DFT results

crystal & space group & method & result \\
\hline
Hf2TiSiO8 & I-4m2 & DFT-LDA & volume of the unit cell 266.4 Å³; number of formula units Z 2 \\
Zr$_{5}$V & C2/m & GGA-PBEsol & volume of the unit cell 246.2 Å³; number of atoms in the cell 12 \\
Ti2ZrC3 & I4/mmm & GGA-PBEsol & volume of the unit cell (12 atoms) 131.4 Å³ \\
Fe4Co2IrPd & P4/mmm & r2SCAN meta-GGA & volume of the unit cell (8 atoms) 101.7 Å³; volume per atom 12.71 Å³ \\
Au$_{2}$CuIn & Pmmm & rev-vdW-DF2 & volume of the unit cell (4 atoms) 68.55 Å³ \\
GdRu$_{2}$AlC & Cmcm & r2SCAN meta-GGA & volume of the unit cell (Z = 4) 316.0 Å³ \\
TaV$_{2}$C$_{3}$ & Immm & GGA-PBE & volume of the unit cell 118.1 Å³; number of formula units Z 2 \\
SrPbZrHfO$_{6}$ & I$\bar{4}$ & MACE-MPA-0 (machine-learned potential) & volume of the unit cell 286.1 Å³; number of atoms in the cell 20; volume per atom 14.31 Å³ \\
FeCN$_{2}$ & P6$_{3}$/mmc & r2SCAN+rVV10 & volume of the unit cell (Z = 2) 80.48 Å³ \\
In2AsSb & Ima2 & GGA-PBEsol & volume of the unit cell 1005 Å³; number of formula units Z 8; volume per atom 31.39 Å³ \\
HfPt$_{2}$S$_{6}$ & R$\bar{3}$ & rVV10 & volume of the unit cell (hexagonal axes, Z = 3) 562.0 Å³; volume per atom 20.81 Å³ \\
Tl$_{3}$CuF$_{6}$ & I4/mmm & r2SCAN+U & volume of the unit cell 332.8 Å³; number of formula units Z 2 \\
MgAl$_{10}$O$_{16}$ & R3m & r2SCAN meta-GGA & volume of the unit cell (hexagonal axes, Z = 3) 750.9 Å³; volume per atom 9.270 Å³ \\
CsKTeSe & P3m1 & GGA-PBEsol & volume of the unit cell 167.8 Å³; number of formula units Z 1 \\
NbWB$_{2}$ & Amm2 & r2SCAN meta-GGA & volume of the unit cell 86.64 Å³; number of atoms in the cell 8 \\
Ti$_{5}$C$_{2}$N$_{3}$ & Immm & MACE-MPA-0 (machine-learned potential) & volume of the unit cell (Z = 2) 195.8 Å³ \\
KLiO & F$\bar{4}$3m & GGA-PBEsol & volume of the unit cell (Z = 4) 192.5 Å³ \\
CV$_{2}$ & P$\bar{3}$m1 & mBEEF & volume of the unit cell 31.90 Å³; number of atoms in the cell 3 \\
Cs$_{2}$RbAg$_{3}$Bi$_{2}$ & R$\bar{3}$m & r2SCAN+rVV10 & volume of the unit cell (hexagonal axes, 24 atoms) 879.1 Å³; volume per atom 36.63 Å³ \\
Heusler NbCo$_{2}$Sn & - & GGA-PBEsol & volume of the unit cell (Z = 4) 225.3 Å³ \\
Ca2AlVO5 & Cm & r2SCAN+U & volume of the unit cell (36 atoms) 430.6 Å³; volume per atom 11.96 Å³ \\
Sr$_{2}$RhTaO$_{6}$ & I4/m & r2SCAN meta-GGA & volume of the unit cell (Z = 2) 250.4 Å³; volume per atom 12.52 Å³ \\
Rh2O3(II)-type Fe$_{2}$O$_{3}$ & Pbcn & r2SCAN+U+rVV10 & volume of the unit cell (20 atoms) 195.8 Å³ \\
BeMnHfO4 & Pnma & r2SCAN+U & volume of the unit cell (28 atoms) 312.5 Å³ \\